First-principles data

Ba2PtRh (R3m) by r2SCAN+rVV10 -> ε2 at 0.5 eV excluding the intraband (Drude) term 4.9, ε2 at 0.75 eV excluding the intraband (Drude) term 8.3, ε2 at 1 eV excluding the intraband (Drude) term 16, ε2 at 1.25 eV excluding the intraband (Drude) term 17, ε2 at 1.5 eV excluding the intraband (Drude) term 21, ε2 at 2 eV excluding the intraband (Drude) term 14
La3Si2 (P4/mbm) by PET-OMATPES (a learned potential that was trained on r2SCAN), at its own relaxed structure and not DFT's -> ΔEf -0.71 eV atom⁻¹